crystal; space group; functional; result
monoclinic CaSi7N10; Pc; r²SCAN; "shear modulus 96 GPa; Young's modulus 242 GPa"
rhombohedral Cd2YSbO6; R3; r²SCAN; "nearest neighbours (Sb–O) 1.99 Å; nearest neighbours (Cd–O) 2.21 Å; nearest neighbours (Y–O) 2.21 Å"
hexagonal CuZr6P2; P-62m; r²SCAN; "elastic constant C33 200.7 GPa; elastic constant C44 83.38 GPa; Poisson's ratio (Hill average) 0.273; longitudinal speed of sound in a polycrystal 5.866 km/s; transverse speed of sound in a polycrystal 3.279 km/s; elastic Debye temperature 407.8 K"
monoclinic Mn5Li7O12; P2/m; HSE06; net moment 0.50 μB per atom